Simulation summary

When ZnC4H4Se4 (C2) is calculated with r2SCAN, the unit cell volume is 489.4 Å³ and the number of atoms in the cell is 26.

We ran LDA on the indium aluminum phosphide In₅AlP₆ (P3m1) and found that its unit cell volume is 285.4 Å³ and its number of formula units Z is 1.